Simulation summary

DFT-r2SCAN run on DyHg2 [P6/mmm] finished: wavelength (dip in reflectance) = 430 nm, reflectance (dip in reflectance) = 45 %
DFT-r2SCAN run on CaNiSi3 [I4mm] finished: wavelength (dip in reflectance) = 580 nm, reflectance (dip in reflectance) = 48 %
r2SCAN+rVV10 run on AuBi [Fm-3m] finished: wavelength (dip in reflectance) = 710 nm, reflectance (dip in reflectance) = 74 %
DFT-r2SCAN run on Hf2VZn [P4/mmm] finished: wavelength (dip in reflectance) = 480 nm, reflectance (dip in reflectance) = 46 %